DFT results

RhNi2ScB [P4/mmm, no. 123] by r2SCAN -> real permittivity ε′ at 633 nm 2.0, Im(ε) at 633 nm 28
Sn3AlPt4La2 [P-4m2, no. 115] by r2SCAN -> real permittivity ε′ at 633 nm 0.11, Im(ε) at 633 nm 11
TcV5Si2 [P-4m2, no. 115] by r2SCAN -> real permittivity ε′ at 633 nm 5.2, Im(ε) at 633 nm 33
SrPd3Ge [Imma] by r2SCAN -> real permittivity ε′ at 633 nm 0.41, Im(ε) at 633 nm 17
AuHfSc2N [P4/mmm, no. 123] by r2SCAN -> real permittivity ε′ at 633 nm 12, Im(ε) at 633 nm 12
WAs2 [Cmc21, no. 36] by r2SCAN -> real permittivity ε′ at 633 nm 13, Im(ε) at 633 nm 19
SnAlTi2 [P4/mmm, no. 123] by r2SCAN -> real permittivity ε′ at 633 nm 1.3, Im(ε) at 633 nm 14
Sr3Al2Sn2 [Immm] by r2SCAN -> real permittivity ε′ at 633 nm 11, Im(ε) at 633 nm 16